DFT results

AlGa2Mg2 in P4/mbm, no. 127 | r2SCAN | quadrupole coupling size (Al): 7.46 MHz | highest NQR line (Al): 2.24 MHz